We ran PET-OMAD-S (machine-learned potential) on tetragonal AlIn2NSb2 (I-4m2, no. 119) and found that its unit cell volume (Z = 2) is 302.8 Å³ and its volume per atom is 25.24 Å³. We ran DFT (r2SCAN) on rhombohedral V4Sr4O11 (R-3m, no. 166) and found that its cell volume V (hexagonal axes, 57 atoms) is 746.1 Å³. When tetragonal Zn3AuPd2 (P4/mmm, no. 123) is calculated with DFT (r2SCAN), the volume of the conventional unit cell (Z = 1) is 87.10 Å³. When Nb2W3Mo6 (C2/m) is calculated with DFT (r2SCAN), the volume of the conventional unit cell is 353.8 Å³ and the number of atoms in the cell is 22. When orthorhombic CSi4 (Imm2, no. 44) is calculated with DFT (r2SCAN), the unit cell volume is 311.7 Å³ and the number of formula units Z is 4. We ran r2SCAN+rVV10 on rhombohedral Ag3Rb3As2 (R-3m, no. 166) and found that its conventional cell volume (hexagonal axes, Z = 3) is 699.6 Å³. When orthorhombic CuRuLaCa (Amm2, no. 38) is calculated with DFT (r2SCAN), the cell volume V is 186.4 Å³, the number of atoms in the cell is 8 and the volume per atom is 23.30 Å³. When orthorhombic Cu2AgPt (Pmm2, no. 25) is calculated with DFT (r2SCAN), the volume of the unit cell (Z = 2) is 112.1 Å³ and the volume per atom is 14.01 Å³. We ran TM on rhombohedral YNaPo2 (R-3m, no. 166) and found that its volume of the conventional unit cell (hexagonal axes) is 395.0 Å³ and its number of formula units Z is 3. When tetragonal PbGa8 (I4/mmm, no. 139) is calculated with SOGGA, the conventional cell volume is 341.6 Å³ and the number of formula units Z is 2. We ran PET-MAD-S 1.6 (machine-learned potential) on WC-type TaC and found that its volume of the unit cell (Z = 1) is 23.11 Å³. When tetragonal Zr2GeSnO8 (I-4, no. 82) is calculated with DFT (PBEsol), the unit cell volume is 261.9 Å³ and the number of atoms in the cell is 24. When orthorhombic NiLa (Cmcm, no. 63) is calculated with rev-vdW-DF2, the volume of the conventional unit cell is 179.0 Å³ and the number of atoms in the cell is 8. When Ta3V (Fm-3m) is calculated with PET-OMAD-S (machine-learned potential), the unit cell volume (Z = 4) is 265.1 Å³ and the volume per atom is 16.57 Å³. We ran DFT (PBE) on hexagonal Ni9Cr4Tb3C2 (P6/mmm, no. 191) and found that its cell volume V (Z = 1) is 244.3 Å³. We ran HSEsol on triclinic Cr2MnS4 (P-1, no. 2) (remark: doubtful) and found that its volume of the unit cell (7 atoms) is 120.4 Å³.